{"formula": "TiRh2Ge", "sg": "I4/mmm, tetragonal", "xc": "r2SCAN", "ρ [g/cm^3]": 9.623, "mean nearest-neighbour (NN) spacing [Å]": 2.673, "average nearest-neighbor distance around Ge (CN = 12) [Å]": 2.715}
{"formula": "Cr2N", "sg": "Pnnm, orthorhombic", "xc": "r2SCAN", "ρ [g/cm^3]": 6.23, "formation energy with respect to competing phases [meV per atom]": 144, "atomisation energy per atom [eV/atom]": 4.35, "N(EF) [per eV per atom]": 0.16, "lab value": "Cr2N (hexagonal, P-31m): density = 6.51 g/cm³ (theoretical), cohesive energy = 4.78 eV per atom (atomization enthalpy at 298 K, thermochemical cycle)"}
{"formula": "YInTe2", "sg": "R-3m, rhombohedral", "xc": "r²SCAN+rVV10", "ρ [g/cm^3]": 5.73, "formation energy with respect to competing phases [meV per atom]": 19, "atomisation energy per atom [eV/atom]": 4.14, "N(EF) [per eV per atom]": 0.02}
{"formula": "amorphous Ge20In16Se64", "xc": "r²SCAN+rVV10", "remark": "a learned potential made the glass", "mass density [g/cm^3]": 4.756, "modulus of elasticity [GPa]": 22.2, "average coordination number": 2.99, "average bond length d_avg [Å]": 2.517, "energy of formation from the elements [eV/atom]": -0.342}
{"formula": "Cu2PtRuO5", "sg": "P2/m, monoclinic", "xc": "r2SCAN", "ρ [g/cm^3]": 8.25, "formation energy with respect to competing phases [meV per atom]": 52, "atomisation energy per atom [eV/atom]": 4.59, "N(EF) [per eV per atom]": 0.22}
{"formula": "TaMn2Co3Sb3", "sg": "Imm2, orthorhombic", "xc": "r2SCAN", "ρ [g/cm^3]": 9.05, "formation energy with respect to competing phases [meV per atom]": 7, "atomisation energy per atom [eV/atom]": 4.23, "N(EF) [per eV per atom]": 0.32}
{"formula": "Cu3BO6", "sg": "Pnma, orthorhombic", "xc": "r2SCAN", "ρ [g/cm^3]": 5.52, "formation energy with respect to competing phases [meV per atom]": 89, "atomisation energy per atom [eV/atom]": 4.53}
{"formula": "AuAs3", "sg": "I-42d, tetragonal", "xc": "r²SCAN+rVV10", "ρ [g/cm^3]": 7.28, "formation energy with respect to competing phases [meV per atom]": 166, "atomisation energy per atom [eV/atom]": 3.10, "N(EF) [per eV per atom]": 0.17}
{"formula": "TiWMn2", "sg": "Fm-3m, cubic", "xc": "r2SCAN", "ρ [g/cm^3]": 10.89, "atomisation energy per atom [eV/atom]": 4.86, "N(EF) [per eV per atom]": 0.25}
{"formula": "a-Co83Nb12Ta5", "xc": "r2SCAN", "remark": "a learned potential made the glass", "mass density [g/cm^3]": 9.528, "average coordination number": 12.58, "average bond length d_avg [Å]": 2.588, "energy of formation from the elements [eV/atom]": 0.070}
{"formula": "glassy Ge44Ag21Te35", "xc": "r²SCAN+rVV10", "remark": "a learned potential made the glass", "mass density [g/cm^3]": 6.250, "modulus of elasticity [GPa]": 41.251, "average coordination number": 4.287, "average bond length d_avg [Å]": 2.722, "energy of formation from the elements [eV/atom]": 0.088}
{"formula": "CsK2SiF7", "sg": "P4/mbm, tetragonal", "xc": "r²SCAN+rVV10", "ρ [g/cm^3]": 3.63, "atomisation energy per atom [eV/atom]": 4.62}
{"formula": "Cs2NbAtBr5", "sg": "Fmm2, orthorhombic", "xc": "r²SCAN+rVV10", "ρ [g/cm^3]": 4.91, "DFT+SOC formation energy [eV/atom]": -1.447}
{"formula": "Hf6Ti6Al3In", "sg": "Fmm2", "xc": "r2SCAN", "ρ [g/cm^3]": 8.514, "mean nearest-neighbour (NN) spacing [Å]": 2.889, "unit-cell parameter a [Å]": 9.672, "cell length b [Å]": 11.67, "lattice constant c [Å]": 10.73, "average nearest-neighbor distance around Al (CN = 12) [Å]": 2.981}
{"formula": "BaCuSbSe3", "sg": "P21/m, monoclinic", "xc": "PBEsol", "ρ [g/cm^3]": 5.875, "mean nearest-neighbour (NN) spacing [Å]": 2.718, "unit-cell parameter a [Å]": 8.795, "cell length b [Å]": 4.112, "lattice constant c [Å]": 9.034, "angle between the a and c axes of the conventional cell [°]": 104.5}
{"formula": "samarium gallium garnet (Sm3Ga5O12)", "xc": "HSE06", "ρ [g/cm^3]": 6.86, "formation energy with respect to competing phases [meV per atom]": -51, "lab value": "density = 6.857 g/cm³ (garnet, cubic, 293 K, X-ray)"}
{"formula": "a-Co67Fe21Hf12", "xc": "r2SCAN", "remark": "a learned potential made the glass; some cells are partly ordered", "mass density [g/cm^3]": 9.78}
{"formula": "Ca3Zr2O7", "sg": "Cmcm", "xc": "r2SCAN", "ρ [g/cm^3]": 4.20}
{"formula": "Ni3Ru2Al6", "sg": "Immm, orthorhombic", "xc": "LDA", "ρ [g/cm^3]": 6.41, "formation energy with respect to competing phases [meV per atom]": 38, "N(EF) [per eV per atom]": 0.34}
{"formula": "Zn2Fe7O12", "sg": "Imm2, orthorhombic", "xc": "r²SCAN+U", "ρ [g/cm^3]": 5.21, "formation energy with respect to competing phases [meV per atom]": 6}
{"formula": "Y2Cu3Ga", "sg": "Fmmm, orthorhombic", "xc": "r2SCAN", "ρ [g/cm^3]": 6.41, "formation energy with respect to competing phases [meV per atom]": 39, "atomisation energy per atom [eV/atom]": 4.17, "N(EF) [per eV per atom]": 0.62}
{"formula": "CuSi2N3", "sg": "Cmc21, orthorhombic", "xc": "r2SCAN", "ρ [g/cm^3]": 4.52, "formation energy with respect to competing phases [meV per atom]": 136, "atomisation energy per atom [eV/atom]": 5.46}
{"formula": "Mg2PdO4", "sg": "Imma, orthorhombic", "xc": "r2SCAN", "ρ [g/cm^3]": 4.77, "formation energy with respect to competing phases [meV per atom]": 17, "atomisation energy per atom [eV/atom]": 4.63}
{"formula": "MgN2", "sg": "R-3m", "xc": "vdW-DF3-opt2", "ρ [g/cm^3]": 2.81, "formation energy with respect to competing phases [meV per atom]": 156, "N(EF) [per eV per atom]": 0.32}
{"formula": "a-Fe55P24Co21", "xc": "r2SCAN", "remark": "a learned potential made the glass", "mass density [g/cm^3]": 7.31}
{"formula": "glassy 66.7SiO2–23.3Na2O–10Li2O (mol%)", "xc": "r²SCAN+rVV10", "remark": "a learned potential made the glass", "mass density [g/cm^3]": 2.35}
{"formula": "V2MoMn3", "sg": "P4/mmm", "xc": "r2SCAN", "ρ [g/cm^3]": 7.44}
{"formula": "CuBS2", "sg": "C222", "xc": "r2SCAN", "ρ [g/cm^3]": 4.08, "formation energy with respect to competing phases [meV per atom]": 41, "atomisation energy per atom [eV/atom]": 4.40}
{"formula": "amorphous Sb37Se63", "xc": "r²SCAN+rVV10", "mass density [g/cm^3]": 5.187, "average bond length d_avg [Å]": 2.645, "energy of formation from the elements [eV/atom]": -0.161}
{"formula": "AlTiTaN4", "sg": "C2/m, monoclinic", "xc": "r2SCAN", "ρ [g/cm^3]": 6.78, "formation energy with respect to competing phases [meV per atom]": 83, "atomisation energy per atom [eV/atom]": 6.49}
{"formula": "SrAgTe2S4", "sg": "I-42m, tetragonal", "xc": "r2SCAN", "ρ [g/cm^3]": 4.94}
{"formula": "Cs2Cu5NiSe6", "sg": "P-4m2, tetragonal", "xc": "r2SCAN", "ρ [g/cm^3]": 5.85, "formation energy with respect to competing phases [meV per atom]": 15, "atomisation energy per atom [eV/atom]": 3.45, "N(EF) [per eV per atom]": 0.41}